| Formula | Space group | Case | Functional | Binding energy E_b of one inserted F atom [eV] | ΔV on adding one F atom [Å³] | F-induced change in net cell magnetic moment (one atom added) [Bohr magnetons] |
|---|---|---|---|---|---|---|
| G-La2Si2O7 | P21/c | interstitial F | r²SCAN | 0.68 | 5.2 | 1 |